Simulation summary

| compound | space group | functional | result |
|---|---|---|---|
| Li₂PdI₆ | I4/mmm, no. 139 | r2SCAN | cell volume (Z = 2) 655.6 Å³; volume per atom 36.42 Å³ |
| CoRu₆Ga | P4/mmm, no. 123 | r2SCAN | unit cell volume 106.6 Å³; number of formula units Z 1 |
| NiTi₂V₂N₃ | P6₃/mmc, no. 194 | r2SCAN | cell volume V (Z = 2) 162.7 Å³; volume per atom 10.17 Å³ |
| Y₁₁HfGe₆Se₆ | C2, no. 5 | HSE06 | unit cell volume 1165 Å³; number of atoms in the cell 48 |
| AuGaSe₂ | P-4m2, no. 115 | r2SCAN | unit cell volume (Z = 1) 98.42 Å³ |
| Ta₆FeC₃S₆ | C2/m, no. 12 | MACE-MPA-0 (machine-learned potential) | unit cell volume 467.7 Å³; number of formula units Z 2 |
| Na6UMg2P | Pmmn | r2SCAN | cell volume V (Z = 2) 658.6 Å³ |
| LaAu₃O₃ | R-3c, no. 167 | r2SCAN | conventional cell volume (hexagonal axes, Z = 6) 761.0 Å³ |
| KLaTi₂O₆ | Fm-3m, no. 225 | PBEsol+U | volume of the conventional unit cell 479.6 Å³; number of atoms in the cell 40 |
| WTaGe₂Si₂ | P4mm, no. 99 | PBEsol | conventional cell volume 87.71 Å³; number of atoms in the cell 6 |
| TiGe | P-6m2, no. 187 | HSE06 | unit cell volume (Z = 4) 173.3 Å³ |
| CaFe2B2 | I4/mmm | PBEsol | unit cell volume 126.1 Å³; number of atoms in the cell 10 |
| HfVO₄ | Cmmm, no. 65 | PET-OMat-S (machine-learned potential) | cell volume (12 atoms) 138.4 Å³; volume per atom 11.53 Å³ |
| SbAsV₂O₈ | P1, no. 1 | PBEsol | unit-cell volume 139.5 Å³; number of atoms in the cell 12; volume per atom 11.63 Å³ |
| Ti6O2N | P-31m | r2SCAN | unit cell volume (9 atoms) 109.0 Å³ |
| Sn₆SeTe₅ | C2/m, no. 12 | HSE06 | cell volume (24 atoms) 767.8 Å³; volume per atom 31.99 Å³ |
| Ru3PtGa4 | Pmmm | r2SCAN | cell volume (8 atoms) 109.8 Å³ |
| MgO | F-43m, no. 216 | SevenNet-l3i5+D3(BJ) (machine-learned potential) | cell volume V 95.98 Å³; number of atoms in the cell 8 |
| La₂Sc₄As₂S | Cm, no. 8 | r2SCAN | unit cell volume (Z = 2) 435.8 Å³ |
| AuRhGeS₄ | Imma, no. 74 | WC | conventional cell volume (28 atoms) 515.1 Å³ |
| Ba2MoO5 | P4mm | r2SCAN | conventional cell volume (Z = 1) 142.1 Å³ |
| Hf₅SiN₃ | P3m1, no. 156 | r2SCAN | unit cell volume 129.1 Å³; number of atoms in the cell 9 |
| AlSe | I4/mmm, no. 139 | HSE06 | conventional cell volume 159.0 Å³; number of formula units Z 4 |
| GaSb | - | LDA | cell volume V (8 atoms) 224.4 Å³; volume per atom 28.05 Å³ |
| SrRh₂As₂ | I4/mmm, no. 139 | r2SCAN | unit-cell volume 199.1 Å³; number of atoms in the cell 10 |
| CaAu₂In | P4/mmm, no. 123 | PBEsol | volume of the conventional unit cell 83.53 Å³; number of formula units Z 1 |
| Mg4Te3S | Amm2 | r2SCAN | cell volume 508.6 Å³; number of formula units Z 2 |
| EuYSi4N7 | P63mc | r2SCAN | volume of the unit cell 306.8 Å³; number of formula units Z 2 |
| CaMg2Sb2 | P-3m1 | r2SCAN | unit cell volume (Z = 1) 142.3 Å³; volume per atom 28.46 Å³ |
| LaTa₂N₄ | Cmcm, no. 63 | r2SCAN | volume of the conventional unit cell (28 atoms) 348.0 Å³ |
| Be₄ZnTe₅ | R-3m, no. 166 | r2SCAN | unit cell volume (hexagonal axes, 30 atoms) 608.0 Å³ |
| Na₂TiF₆ | P-31m, no. 162 | r2SCAN | cell volume V 113.6 Å³; number of formula units Z 1; volume per atom 12.62 Å³ |